Computed values

When Cd2P2O7 (P-31m) is calculated with DFT (r2SCAN), the total magnetic moment is 0.00 μB/formula unit.